## interface of SrHf0.5Ti0.5O3 with LaScO3, pseudomorphic on SrHf0.5Ti0.5O3(001)
a dielectric-dependent hybrid + spin-orbit coupling results
remark: this method failed a lab check: barrier for electrons
electron barrier from the first layer into the second: 1.662 eV